First-principles data

According to GAM, ordered In0.5Al0.5Te in Cm (remark: doubtful: it relaxed to a cell whose proportions differ from the given one's by over 8%) has a volume of the unit cell (16 atoms) of 626.7 Å³. According to MEAM (force field), Ti3Co5 in Cmmm has a volume of the unit cell (Z = 2) of 195.3 Å³ and a volume per atom of 12.21 Å³. At the LDA level, La2YAlN in P4/mmm shows a volume of the unit cell of 117.6 Å³ and a number of atoms in the cell of 5. At the SOGGA level, PtS in Fm-3m shows a volume of the unit cell (8 atoms) of 121.2 Å³ and a volume per atom of 15.15 Å³. According to MS0, Sr2Lu2AgAuS6 in Amm2 has a volume of the unit cell (Z = 2) of 535.2 Å³. According to r2SCAN, ZnSnP2 in R3m has a volume of the unit cell (hexagonal axes, 12 atoms) of 271.6 Å³ and a volume per atom of 22.64 Å³. At the TM level, NaLiTa2S4 in P-3m1 shows a volume of the unit cell (8 atoms) of 130.4 Å³. At the r2SCAN level, LaIr2Ga2 in P4/nmm shows a volume of the unit cell (Z = 2) of 189.2 Å³. According to r2SCAN+U, CoPa2O6 in C2/m has a volume of the unit cell (Z = 2) of 222.7 Å³. According to r2SCAN, TiAlCu6 in Pmm2 has a volume of the unit cell (Z = 1) of 98.79 Å³. According to PBE+D3(BJ), ordered As2Se0.5S2.5 in Cm has a volume of the unit cell (20 atoms) of 417.7 Å³. According to PBEsol, Zr2N2Se in C2/m has a volume of the unit cell of 149.9 Å³ and a number of atoms in the cell of 10.